{"formula": "ZnRbAs", "sg": "P4/nmm", "xc": "GGA-PBEsol", "modulus of rigidity (Hill average) [GPa]": 16.41, "Hill Young's modulus E_H [GPa]": 40.18, "elastic stiffness coefficient c11 [GPa]": 64.92, "elastic stiffness coefficient c12 [GPa]": 14.88, "elastic stiffness coefficient c13 [GPa]": 13.49, "elastic stiffness coefficient c33 [GPa]": 25.99}
{"formula": "TaMn4Rh", "sg": "F-43m", "xc": "PET-OMat-S (machine-learned potential)", "modulus of rigidity (Hill average) [GPa]": 99.22, "Hill Young's modulus E_H [GPa]": 260.7, "elastic stiffness coefficient c11 [GPa]": 357.6, "elastic stiffness coefficient c12 [GPa]": 170.8, "elastic stiffness coefficient c44 [GPa]": 103.3, "ν (Hill average)": 0.314}
{"formula": "Al₃Ga₂InAs₆", "sg": "R3", "xc": "PET-MAD-S 1.6+D3(BJ) (machine-learned potential)", "modulus of rigidity (Hill average) [GPa]": 37.26, "Hill Young's modulus E_H [GPa]": 94.29, "elastic stiffness coefficient c11 [GPa]": 122.6, "elastic stiffness coefficient c12 [GPa]": 46.63, "elastic stiffness coefficient c13 [GPa]": 30.34, "elastic stiffness coefficient c33 [GPa]": 143.0}
{"formula": "ordered SrPb₂Sb₁.₅As₀.₅", "sg": "Cm", "xc": "PET-OMAD-S (machine-learned potential)", "modulus of rigidity (Hill average) [GPa]": 16.32, "Hill Young's modulus E_H [GPa]": 41.94, "ν (Hill average)": 0.285, "longitudinal sound speed in the polycrystalline material [km s⁻¹]": 2.724, "transverse wave speed c_T in a polycrystalline solid [km s⁻¹]": 1.493, "Debye temperature from elastic wave velocities [K]": 154.9}
{"formula": "PbCa₃Sr₃S₈", "sg": "R3̄m", "xc": "SevenNet-0 (machine-learned potential)", "modulus of rigidity (Hill average) [GPa]": 20.79, "Hill Young's modulus E_H [GPa]": 53.46, "elastic stiffness coefficient c11 [GPa]": 68.78, "elastic stiffness coefficient c12 [GPa]": 27.32, "elastic stiffness coefficient c13 [GPa]": 29.90, "elastic stiffness coefficient c33 [GPa]": 62.05}
{"formula": "Zn₃MgHg₂S₆", "sg": "Cm", "xc": "GGA-PBEsol", "modulus of rigidity (Hill average) [GPa]": 22.30, "Hill Young's modulus E_H [GPa]": 60.18, "largest normal-mode wavenumber at the simulation cell's Brillouin-zone center [cm-1]": 355.9, "enthalpy of mixing ΔH_mix from the R3m end members HgZn₂S₃ and HgMg₂S₃ [meV per atom]": 4.915, "ν (Hill average)": 0.349, "longitudinal sound speed in the polycrystalline material [km s⁻¹]": 4.308}
{"formula": "InCuBeSe₃", "sg": "Cm", "xc": "GGA-PBEsol", "modulus of rigidity (Hill average) [GPa]": 29.07, "Hill Young's modulus E_H [GPa]": 76.17, "ν (Hill average)": 0.310, "longitudinal sound speed in the polycrystalline material [km s⁻¹]": 4.393, "transverse wave speed c_T in a polycrystalline solid [km s⁻¹]": 2.305}
{"formula": "Mg2Cu3Ga", "sg": "P63/mmc", "xc": "SevenNet-l3i5 (machine-learned potential)", "modulus of rigidity (Hill average) [GPa]": 28.06, "Hill Young's modulus E_H [GPa]": 76.44, "elastic stiffness coefficient c11 [GPa]": 132.3, "elastic stiffness coefficient c12 [GPa]": 71.98, "elastic stiffness coefficient c13 [GPa]": 70.07, "elastic stiffness coefficient c33 [GPa]": 141.8}
{"formula": "Ca2HfSnO6", "sg": "C2/m", "xc": "MACE-MPA-0 (machine-learned potential)", "modulus of rigidity (Hill average) [GPa]": 82.74, "Hill Young's modulus E_H [GPa]": 210.3, "ν (Hill average)": 0.271, "longitudinal sound speed in the polycrystalline material [km s⁻¹]": 6.604, "transverse wave speed c_T in a polycrystalline solid [km s⁻¹]": 3.704, "Debye temperature from elastic wave velocities [K]": 521.5}
{"formula": "lithium hexafluorostannate", "sg": "P3̄1m", "xc": "SevenNet-0 (machine-learned potential)", "modulus of rigidity (Hill average) [GPa]": 33.52, "Hill Young's modulus E_H [GPa]": 83.95, "elastic stiffness coefficient c11 [GPa]": 94.66, "elastic stiffness coefficient c12 [GPa]": 31.50, "elastic stiffness coefficient c13 [GPa]": 39.36, "elastic stiffness coefficient c33 [GPa]": 98.88}
{"formula": "RbMgP", "sg": "P4/nmm", "xc": "PET-OMat-S (machine-learned potential)", "modulus of rigidity (Hill average) [GPa]": 17.55, "Hill Young's modulus E_H [GPa]": 42.40, "elastic stiffness coefficient c11 [GPa]": 65.54, "elastic stiffness coefficient c12 [GPa]": 9.78, "elastic stiffness coefficient c13 [GPa]": 13.74, "elastic stiffness coefficient c33 [GPa]": 27.64}
{"formula": "ordered In₀.₄Sc₀.₆N", "sg": "C2/m", "xc": "PET-MAD-S 1.6 (machine-learned potential)", "modulus of rigidity (Hill average) [GPa]": 124.8, "Hill Young's modulus E_H [GPa]": 307.4, "ν (Hill average)": 0.232, "longitudinal sound speed in the polycrystalline material [km s⁻¹]": 7.651, "transverse wave speed c_T in a polycrystalline solid [km s⁻¹]": 4.521, "Debye temperature from elastic wave velocities [K]": 654.6}
{"formula": "Ti3NbB4", "sg": "Cm", "xc": "SevenNet-l3i5 (machine-learned potential)", "modulus of rigidity (Hill average) [GPa]": 132.6, "Hill Young's modulus E_H [GPa]": 328.5, "largest normal-mode wavenumber at the simulation cell's Brillouin-zone center [cm-1]": 627.8, "enthalpy of mixing ΔH_mix from the Cmcm end members NbB and TiB [meV per atom]": -6.274, "ν (Hill average)": 0.239, "longitudinal sound speed in the polycrystalline material [km s⁻¹]": 8.506}
{"formula": "Cd₄AuIrBa₂", "sg": "Amm2", "xc": "SevenNet-l3i5 (machine-learned potential)", "modulus of rigidity (Hill average) [GPa]": 11.90, "Hill Young's modulus E_H [GPa]": 31.67, "ν (Hill average)": 0.330, "longitudinal sound speed in the polycrystalline material [km s⁻¹]": 2.396, "transverse wave speed c_T in a polycrystalline solid [km s⁻¹]": 1.206, "Debye temperature from elastic wave velocities [K]": 132.2}
{"formula": "Al₅InP₃N₃", "sg": "P3m1", "xc": "PET-MAD-S 1.6 (machine-learned potential)", "modulus of rigidity (Hill average) [GPa]": 54.28, "Hill Young's modulus E_H [GPa]": 139.8, "elastic stiffness coefficient c11 [GPa]": 178.0, "elastic stiffness coefficient c12 [GPa]": 59.20, "elastic stiffness coefficient c13 [GPa]": 68.13, "elastic stiffness coefficient c33 [GPa]": 256.0}
{"formula": "GaPbNb₄C₂", "sg": "P6̄m2", "xc": "PET-MAD-S 1.6 (machine-learned potential)", "modulus of rigidity (Hill average) [GPa]": 70.37, "Hill Young's modulus E_H [GPa]": 182.7, "elastic stiffness coefficient c11 [GPa]": 232.8, "elastic stiffness coefficient c12 [GPa]": 94.39, "elastic stiffness coefficient c13 [GPa]": 118.1, "elastic stiffness coefficient c33 [GPa]": 231.2}
{"formula": "Pt₃Mo", "sg": "R3̄m", "xc": "EAM (force field)", "modulus of rigidity (Hill average) [GPa]": 45.17, "Hill Young's modulus E_H [GPa]": 127.3, "elastic stiffness coefficient c11 [GPa]": 318.1, "elastic stiffness coefficient c12 [GPa]": 202.6, "elastic stiffness coefficient c13 [GPa]": 183.3, "elastic stiffness coefficient c33 [GPa]": 324.3}
{"formula": "Cu₂MgBaP₂", "sg": "P3̄m1", "xc": "HSE", "modulus of rigidity (Hill average) [GPa]": 40.60, "Hill Young's modulus E_H [GPa]": 103.1, "elastic stiffness coefficient c11 [GPa]": 164.7, "elastic stiffness coefficient c12 [GPa]": 45.15, "elastic stiffness coefficient c13 [GPa]": 41.38, "elastic stiffness coefficient c33 [GPa]": 103.9}
{"formula": "Ga₃Ra₂BaSi₃H₃", "sg": "R3", "case": "constrained to the BaRa₂Al₃Si₃H₃ lattice", "xc": "GGA-PBEsol", "modulus of rigidity (Hill average) [GPa]": 37.42, "Hill Young's modulus E_H [GPa]": 88.45, "elastic stiffness coefficient c11 [GPa]": 113.2, "elastic stiffness coefficient c12 [GPa]": 18.67, "elastic stiffness coefficient c13 [GPa]": 25.16}
{"formula": "ordered Ga₀.₅Al₀.₅As", "sg": "C2/m", "case": "constrained to the GaAlP₂ lattice", "xc": "GGA-PBEsol", "modulus of rigidity (Hill average) [GPa]": 33.57, "Hill Young's modulus E_H [GPa]": 91.34, "ν (Hill average)": 0.360, "longitudinal sound speed in the polycrystalline material [km s⁻¹]": 5.561, "transverse wave speed c_T in a polycrystalline solid [km s⁻¹]": 2.597, "Debye temperature from elastic wave velocities [K]": 317.7}
{"formula": "MnCu₂Pt₂", "sg": "R3̄m", "xc": "PET-OMat-S (machine-learned potential)", "remark": "not the ground state", "modulus of rigidity (Hill average) [GPa]": 68.95, "Hill Young's modulus E_H [GPa]": 180.9, "elastic stiffness coefficient c11 [GPa]": 281.2, "elastic stiffness coefficient c12 [GPa]": 100.4, "elastic stiffness coefficient c13 [GPa]": 106.8, "elastic stiffness coefficient c33 [GPa]": 253.2}
{"formula": "Pt2Mo-type MoNi2", "sg": "Immm", "xc": "PET-OMat-S (machine-learned potential)", "modulus of rigidity (Hill average) [GPa]": 99.13, "Hill Young's modulus E_H [GPa]": 258.7, "ν (Hill average)": 0.305, "longitudinal sound speed in the polycrystalline material [km s⁻¹]": 6.057, "transverse wave speed c_T in a polycrystalline solid [km s⁻¹]": 3.209, "Debye temperature from elastic wave velocities [K]": 463.0}
{"formula": "HfAu₂Cs₂Se₃S", "sg": "P1", "xc": "PET-OMAD-S (machine-learned potential)", "modulus of rigidity (Hill average) [GPa]": 15.80, "Hill Young's modulus E_H [GPa]": 39.83, "ν (Hill average)": 0.260, "longitudinal sound speed in the polycrystalline material [km s⁻¹]": 2.631, "transverse wave speed c_T in a polycrystalline solid [km s⁻¹]": 1.498, "Debye temperature from elastic wave velocities [K]": 161.3}
{"formula": "MgPb₂S₃", "sg": "I4/mmm", "xc": "MACE-MPA-0 (machine-learned potential)", "modulus of rigidity (Hill average) [GPa]": 12.43, "Hill Young's modulus E_H [GPa]": 33.12, "elastic stiffness coefficient c11 [GPa]": 75.52, "elastic stiffness coefficient c12 [GPa]": 37.13, "elastic stiffness coefficient c13 [GPa]": 9.75, "elastic stiffness coefficient c33 [GPa]": 48.52}